First-principles data

formula & space group & method & result \\
\hline
rutile niobium dioxide & - & GGA-PBEsol & electronic DOS in a window of about ±0.2 eV centered on the Fermi energy 0.498 states/eV per atom \\
1T-palladium diselenide & P-3m1 & WC & electronic DOS in a window of about ±0.2 eV centered on the Fermi energy 0.417 states/eV per atom; mean magnitude of the group velocity on the Fermi surface 5.089 10⁵ m/s \\